First-principles data

r2SCAN+rVV10 gives Au2SeS (Cm) a bulk modulus of 33 GPa. r2SCAN meta-GGA predicts that christelite (Cu2Zn3(SO4)2(OH)6·4H2O) has a DOS effective mass m_d* of the conduction band of 17 m_e, an effective conduction band density of states (300 K) of 1.8e+21 cm^-3, an energy separation to the next conduction band of the same spin of 1.77 eV, an energy separation to the opposite-spin conduction band minimum of 0.01 eV, a hole effective mass of 5.7 m_e and a hole DOS mass m_dh of 4.1 m_e. HSE06 hybrid DFT gives Li4TiIrO6 (C2) a largest magnitude of the magnetisation integrated over one Ir-centred atomic sphere of 0.51 μB. r2SCAN meta-GGA gives Nb3NiC (Cmcm) an unscreened plasma frequency of 3.18 eV, a √⟨v_F²⟩ of 2.84 ×10⁵ m/s, a ρ_0λ product of 15.3 ×10⁻¹⁶ Ω m², an ω_p,min of 2.50 eV, a plasma frequency along the direction where it is highest of 3.97 eV and an electrical resistivity times electron mean free path (ρ·λ) for transport along the best axis of 9.99 ×10⁻¹⁶ Ω m². r2SCAN+rVV10 gives melt-quenched amorphous Se0.44Ga0.28Ge0.28 (remark: a learned potential made the glass; this method failed its lab check; its conductivities tend to be low) a κ_AF(600 K) of 0.257 W/(m·K). r2SCAN+U gives MgV4O10 (P-1) a N_V (300 K) of 1.9e+20 cm^-3, an E(VB) − E(VB−1) in the spin channel of the valence-band maximum of 0.07 eV and a depth of the opposite-spin valence-band top below the VBM of 1.55 eV. r2SCAN meta-GGA predicts that RbZn2(HPO4)(PO4) (P-1) (at 300 K) has a constant-volume heat capacity of 1.83 MJ/(m³ K). r2SCAN meta-GGA predicts that KCu4AsS4 (P21) has a second-order elastic constant C44 of 24.0 GPa, a second-order elastic constant C55 of 22.4 GPa, a second-order elastic constant C66 of 18.9 GPa, a second-order elastic constant C15 of 9.0 GPa, a second-order elastic constant C25 of 5.3 GPa and a second-order elastic constant C35 of 6.6 GPa. r2SCAN meta-GGA gives Cd2Ge2AsP3 (C2) (at 300 K) a frequency ω at which the normalized cumulative κ_L reaches 50% of 34 cm⁻¹ and a frequency ω at which the normalized cumulative κ_L reaches 90% of 78 cm⁻¹. HSE06 hybrid DFT predicts that Ag2CuZn (P4mm) has a density of states N(E) averaged over approximately E_F ± 0.2 eV of 0.256 states/eV per atom, a mean carrier speed at the Fermi energy of 11.55 10⁵ m/s, a Hill shear modulus of 27.07 GPa, a Young's modulus E in the Hill approximation of 74.35 GPa, an elastic stiffness coefficient c11 of 127.5 GPa and an elastic stiffness coefficient c12 of 72.91 GPa. HSE06 hybrid DFT gives CsBi2CuS4 (Cmc21) a theoretical bandgap of 1.29 eV. r2SCAN meta-GGA gives GaNbO4 (P1) (P1 order with 59% unlike pairs) a heat of formation of -2.52 eV/atom. r2SCAN+rVV10 shifted to the HSE06 gap predicts that KCu2NbSe4 (Ama2) has a refractive index n along [100] at λ = 589 nm of 2.84, a n_b(589 nm) of 2.84 and a n (E ∥ c, λ = 589 nm) of 2.96. r2SCAN+rVV10 gives Au(100) on top of FeRh(110), lattice match 2 an interface separation energy of 3.24 J/m², a shortest distance across the interface of 2.68 Å and a work function of Au minus that of FeRh of 0.274 eV. r2SCAN meta-GGA predicts that Sc8Fe2Ga (C2/m) has a 3d-projected electron count per Sc site in the occupied bands of 1.9, an occupied Sc 3d band center relative to the Fermi level of -1.40 eV, a 3d-projected electron count per Fe site in the occupied bands of 6.9, an occupied Fe 3d band center relative to the Fermi level of -2.02 eV, a 4s-projected electron count per Ga site in the occupied bands of 1.3 and an occupied Ga 4s band center relative to the Fermi level of -6.32 eV. r2SCAN meta-GGA predicts that Fe4Ni3Si (Immm) has a bulk modulus of 187 GPa. r2SCAN meta-GGA gives CaY2Al6 (P6/mmm) a bulk modulus of 68 GPa. r2SCAN meta-GGA predicts that Ca3ScNi8 (R3m) has a principal EFG component V_zz at the Sc site of -0.04 ×10²¹ V/m², a η of the EFG at Sc of 0.00, a magnitude of C_Q(Sc) of 0.236 MHz and a max. NQR freq. (Sc) of 0.050 MHz. r2SCAN meta-GGA predicts that LaAg2O4 (C2/c) has a first-order pressure coefficient of the electronic gap of -8.5 meV/GPa, a theoretical volumetric deformation potential of the energy gap of 1.11 eV, a theoretical direct-gap volume deformation potential a_V of 0.34 eV, a fractional change in magnetic moment per fractional change in volume of 0.30 and a B of 130 GPa. r2SCAN meta-GGA predicts that La2Pd6Si3 (P-62m) has a heat of formation of -0.85 eV/atom. DD-r2SCANH with spin-orbit coupling predicts that Na3BiSe3 (I-43m) has a theoretical bandgap of 2.65 eV. r2SCAN meta-GGA gives SrSnHgO2Br2 (Cm) a mean first-shell distance at the Br site of 3.247 Å. HSE06 hybrid DFT gives Na5UTe5 (C2/m) a theoretical bandgap of 1.06 eV. r2SCAN+rVV10 gives FrHgAs (P63/mmc) an average volume per atom of 35.4 Å3/atom. r2SCAN meta-GGA gives BiZn2SbO6 (R3) (at 300 K) a lattice thermal conductivity (k_L) of 1.8 W/(m·K), a κ_L (isotopically pure) of 1.8 W/(m·K), a lattice contribution to the thermal conductivity with 100 nm grains of 1.4 W/(m·K), a thermal diffusivity α (lattice only) of 0.70 mm²/s, a constant-volume heat capacity of 2.51 MJ/(m³ K) and an anharmonic phonon line width in % of frequency (heat-capacity-weighted average) of 4.7. r2SCAN meta-GGA gives PtAg2Au5 (Pbam) an optical dielectric constant (real part, 633 nm) of -9.7 and an imaginary part of the dielectric constant at a wavelength of 633 nm of 12. r2SCAN+rVV10 and r2SCAN gives Ga4SnSb2Se (I-42m) a square of the largest thickness-shear coupling factor k of 2.2 %, a largest thin-film piezoelectric coefficient e_31,f of 0.37 C/m2 and a highest piezoelectric harvester figure of merit of 0.9 GPa. HSE06+D3(BJ) predicts that C7H3F2N (P21/m) (at 2 GPa) (remark: without LO-TO splitting) has a highest optical phonon frequency at Γ of 3286 cm⁻¹. HSE06 hybrid DFT gives Y6IrI10 (P-1) a theoretical minimum vertical gap between the valence and conduction bands of 0.59 eV and a bandgap calculated with spin–orbit coupling (SOC) of 0.51 eV. r2SCAN+U gives PbNi(SO4)2 (C2/m) an E_hull of 7 meV per atom, a volumetric mass density of 4.86 g/cm3 and a ΔE_f with SOC of -1.564 eV/atom. r2SCAN+D4 gives In3GaNSb3 (R3m) a heat of formation of 0.07 eV/atom. r2SCAN meta-GGA predicts that Pd8Ge2P (C2/m) has an avg. Im ε_inter for λ from 800 to 2500 nm of 26.